[rigid-ion Morse (force field)] MgO5Zn4 (I-4m2): unit cell volume = 234.9 Å³, number of formula units Z = 2
[PBE] LaSi2NbO8 (I-4m2): unit cell volume = 292.2 Å³, number of atoms in the cell = 24